First-principles data

WSeS (P$\bar{6}$m2) was studied in PBE+D3(BJ), where its unit cell volume equals 223.3 Å³ and its number of atoms in the cell equals 12.